First-principles data

Calculations on Rb4YAc3O8 [R-3m, rhombohedral] with DFT-HSE06 yield a theoretical bandgap of 4.19 eV. Calculations on boron carbide [Cm, monoclinic] with DFT (LDA) yield a V/N of 7.0 Å3/atom.